1. Ba4FeOs2O12 (space group R-3m): r2SCAN meta-GGA average volume per atom 13.6 Å3/atom